Simulation summary

| crystal | space group | method | highest polar longitudinal frequency [cm-1] |
|---|---|---|---|
| orthorhombic AgFeF4 | Cmcm | r²SCAN+U and HSE06 | 618 |
| Ruddlesden-Popper Sr3Mn2O7 | - | r²SCAN+U and PBEsol+U | 688 |
| perovskite strontium hafnium sulfide | - | r2SCAN | 366 |
| cubic Mg3ZnO4 | Pm-3m | r2SCAN | 675 |
| trigonal manganese thiophosphate (MnPS3) | P-31m | PBEsol+U | 588 |
| orthorhombic AgInSnS4 | Imma | r2SCAN | 351 |